First-principles data

According to DFT-r2SCAN, MgTiAuAg in F-43m has a mean atomic volume of 17 Å³ per atom.
At the HSE06 + SOC level, Hf2Pd2AlBi in I-42d shows an intrinsic σ/τ at 300 K of 6e-05 ×10¹⁸ per Ω m s, an intrinsic σ/τ at 600 K of 0.040 ×10¹⁸ per Ω m s and an intrinsic σ/τ at 900 K of 0.46 ×10¹⁸ per Ω m s.